DFT results

Formula  Method  Remark  Optical absorption edge taken at α = 1 μm⁻¹ [eV]
alpha-Hg2MoO4  r2SCAN with independent particles and HSE06's gap, where absorption reaches 1 per μm  by direct transitions alone, 0.15 eV above the indirect gap  3.07